| compound | space group | system | functional | density of electronic states g(E) within roughly 0.4 eV on either side of the Fermi level [states/eV per atom] |
|---|---|---|---|---|
| Mg2Rh5GaB2 | P4/mbm | - | DFT-LDA | 0.291 |
| WMo2Al | No. 131 | neutral molybdenum vacancy (V_Mo), 32 atoms/cell | r2SCAN meta-GGA | 0.501 |